r2SCAN+rVV10 predicts that CsNaSn2Sb2 in P3m1 has a cell volume of 214.6 Å³ and a number of formula units Z of 1.
DFT (LDA) gives tetragonal indium tin sulfide (In2SnS) in I-42d, No. 122 a unit cell volume of 473.0 Å³, a number of atoms in the cell of 16 and a volume per atom of 29.56 Å³.